Crystal & Symmetry & Functional & Result \\
\hline
Bi$_{2}$Sn$_{2}$Te$_{5}$ & P-3m1, No. 164 & r2SCAN+rVV10 & depth of the monolayer conduction band minimum below the vacuum level 4.25 eV; monolayer thickness between outermost atomic centers 14.89 Å; relaxation strain of the exfoliated layer -0.3 %; interlayer spacing in the crystal 17.76 Å; shortest interlayer contact 3.88 Å \\
LaSe$_{2}$I$_{2}$ & P-1, No. 2 & r2SCAN+rVV10 & depth of the monolayer conduction band minimum below the vacuum level 4.89 eV; monolayer thickness between outermost atomic centers 4.13 Å; interlayer spacing in the crystal 6.94 Å; shortest interlayer contact 3.56 Å \\
V$_{3}$WSe$_{8}$ & Cm, No. 8 & r2SCAN+rVV10 & depth of the monolayer conduction band minimum below the vacuum level 5.48 eV; monolayer thickness between outermost atomic centers 3.27 Å; relaxation strain of the exfoliated layer 0.0 %; interlayer spacing in the crystal 6.42 Å; shortest interlayer contact 3.70 Å \\